Calculated properties

Within DFT-r2SCAN, B1 La1 N1 Pt1 (P4/nmm) is found to have an energy above hull of 78 meV/atom, a cohesive energy of 6.40 eV/atom, a states at Fermi level of 0.29 per eV per atom, an unenhanced Sommerfeld coefficient of 2.72 mJ/(mol K²), a density of 10.29 g/cm³ and a formation energy with spin-orbit coupling of -1.244 eV/atom. Al1 Co2 Y2 (Immm) was studied in PBEsol+DMFT at 600 K with a fixed double counting, where its magnetic ions' share of the states at the poorer edge of the gap by DMFT, taken as 0 if there is no gap or a wide band sets it equals 0.00 % and its electronic heat capacity coefficient by DMFT equals 19.20 mJ/(mol K²). Ge1 Mo3 Si5 (I4mm) (ε$_{biax}$ = +2% in the (110) plane) was studied in PBEsol+DMFT, where its electronic heat capacity coefficient γ equals 1.962 mJ/(mol K²). Al1 Ni4 (I4/m) was studied in DFT-r2SCAN, where its energy above hull equals 49 meV/atom, its cohesive energy equals 4.73 eV/atom, its states at Fermi level equals 0.87 per eV per atom, its unenhanced Sommerfeld coefficient equals 10.25 mJ/(mol K²) and its density equals 7.96 g/cm³. The (11-20) surface of CoWP2 (P63/mmc) (8.2 Å film) was studied in PBEsol+DMFT, where its electronic heat capacity coefficient γ equals 7.924 mJ/(mol K²). Ga7 La2 Mg12 (P-3) was studied in DFT-r2SCAN, where its energy above hull equals 27 meV/atom, its cohesive energy equals 2.59 eV/atom, its states at Fermi level equals 0.38 per eV per atom, its unenhanced Sommerfeld coefficient equals 18.9 mJ/(mol K²) and its density equals 3.81 g/cm³. Within DFT-PBEsol, B4 Hf1 Lu1 (Pmmm) is found to have a lowest optical phonon at the zone centre (negative if imaginary) of 158.6 cm⁻¹, a mean linear thermal expansion coefficient at 300 K of 5.265 10⁻⁶/K, a mean Grüneisen parameter at 300 K of 1.308, a heat capacity at constant pressure at 300 K of 101.22 J/(mol K) and an entropy at 298.15 K of 90.48 J/(mol K). Within DFT-PBEsol, Ga1 P1 (P4$_2$/mnm) is found to have a lowest optical phonon at the zone centre (negative if imaginary) of 18.47 cm⁻¹, a mean linear thermal expansion coefficient at 300 K of 4.482 10⁻⁶/K, a mean Grüneisen parameter at 300 K of 0.602, a heat capacity at constant pressure at 300 K of 43.98 J/(mol K) and an entropy at 298.15 K of 54.02 J/(mol K). When Ga1 P1 (F-43m) is measured, the Grüneisen parameter is 0.76 (high-temperature value, thermal expansion) and the standard entropy is 52.33 J/(mol K) (298 K). When Ga1 P1 (zincblende, F-43m) is measured, the linear thermal expansion coefficient is 5.3 10⁻⁶/K (single crystal, 300 K, n-type, 1-8e16 cm-3) and the heat capacity is 43.903 J/(mol K) (300 K). Within PBEsol+DMFT, a (101)-oriented surface of Co3 Si1 (I4/mcm) (4.0 Å thick film) is found to have an electronic heat capacity coefficient γ of 72.96 mJ/(mol K²). Al1 B1 (R-3m) was studied in PET-OMAD-S (machine-learned potential), where its entropy at 298.15 K equals 35.06 J/(mol K). a-La$_{0.41}$Al$_{0.28}$Hf$_{0.17}$Si$_{0.14}$O$_{1.66}$ was studied in r²SCAN+rVV10 (remark: a learned potential made the glass), where its vibrational entropy at 300 K equals 2.41 k_B per atom and its zero-point energy equals 72.4 meV/atom. Within DFT-r2SCAN, Ir1 Nb3 Rh2 (P4/mmm) is found to have an energy above hull of 41 meV/atom, a cohesive energy of 6.72 eV/atom, a states at Fermi level of 0.79 per eV per atom, an unenhanced Sommerfeld coefficient of 11.22 mJ/(mol K²), a density of 11.93 g/cm³ and a formation energy with spin-orbit coupling of -0.497 eV/atom. Within DFT-r2SCAN, YCuP2 (P4/nmm) is found to have an energy above hull of 29 meV/atom, a cohesive energy of 4.68 eV/atom, a states at Fermi level of 0.22 per eV per atom, an unenhanced Sommerfeld coefficient of 2.04 mJ/(mol K²) and a density of 5.28 g/cm³. Ba1 Mg1 Pt2 Zn1 (I-4m2) was studied in DFT-r2SCAN, where its energy above hull equals 33 meV/atom, its cohesive energy equals 4.09 eV/atom, its states at Fermi level equals 0.33 per eV per atom, its unenhanced Sommerfeld coefficient equals 3.85 mJ/(mol K²), its density equals 9.47 g/cm³ and its formation energy with spin-orbit coupling equals -0.733 eV/atom. Within PBEsol+DMFT, S5 Se3 Ti2 V2 (Pm) is found to have an electronic heat capacity coefficient γ of 29.94 mJ/(mol K²). Au4 Sb3 Sn1 (Pm-3m) was studied in DFT-r2SCAN, where its energy above hull equals 25 meV/atom, its cohesive energy equals 3.11 eV/atom, its states at Fermi level equals 0.42 per eV per atom, its unenhanced Sommerfeld coefficient equals 7.92 mJ/(mol K²), its density equals 11.41 g/cm³ and its formation energy with spin-orbit coupling equals -0.039 eV/atom. Ni2 O3 (R-3m) (at 4.5 GPa) was studied in PBEsol+DMFT, where its electronic heat capacity coefficient γ equals 6.565 mJ/(mol K²). Cs3KHf2O6 (Ama2) was studied in r²SCAN, harmonic, at constant volume, where its harmonic heat capacity at 298 K by r2SCAN equals 256 J/(mol K). Ge1 In2 Te1 (I-42d) was studied in r²SCAN+rVV10, where its vibrational entropy (50 K) equals 34.0 J/(mol K), its vibrational entropy (100 K) equals 76.4 J/(mol K), its vibrational entropy (200 K) equals 135.2 J/(mol K), its vibrational entropy (298 K) equals 172.8 J/(mol K), its vibrational entropy (600 K) equals 241.2 J/(mol K) and its vibrational entropy (1000 K) equals 292.0 J/(mol K). Within DFT-r2SCAN, Co1 La3 Sn2 (Pnma) is found to have an energy above hull of 81 meV/atom, a cohesive energy of 4.49 eV/atom, a states at Fermi level of 0.51 per eV per atom, an unenhanced Sommerfeld coefficient of 7.26 mJ/(mol K²), a density of 6.56 g/cm³ and a formation energy with spin-orbit coupling of -0.656 eV/atom. Within PBEsol+DMFT, Ni1 Sc5 (C2/m) is found to have an electronic heat capacity coefficient γ of 21.450 mJ/(mol K²). Within PET-OMat, harmonic, on a structure that the potential relaxed and DFT didn't, Nb2 S2 Se1 (C222$_1$) is found to have a ratio of the lowest phonon gap's upper edge to its lower (1 if there is no gap) by a learned potential of 1.03, a zero-point energy by a learned potential of 43.1 meV per atom and a vibrational entropy at 298 K by a learned potential of 129.5 J/(mol K). La1 Pt1 Si1 Sn1 (P2$_1$/m) was studied in DFT-r2SCAN, where its energy above hull equals 0.0 meV/atom, its cohesive energy equals 5.44 eV/atom, its states at Fermi level equals 0.34 per eV per atom, its unenhanced Sommerfeld coefficient equals 3.24 mJ/(mol K²), its density equals 8.84 g/cm³ and its formation energy with spin-orbit coupling equals -1.048 eV/atom. F6 Mo1 W1 (R-3) was studied in r²SCAN+U, where its vibrational entropy (50 K) equals 19.2 J/(mol K), its vibrational entropy (100 K) equals 61.6 J/(mol K), its vibrational entropy (200 K) equals 140.8 J/(mol K), its vibrational entropy (298 K) equals 203.2 J/(mol K), its vibrational entropy (600 K) equals 328.8 J/(mol K) and its vibrational entropy (1000 K) equals 428.0 J/(mol K).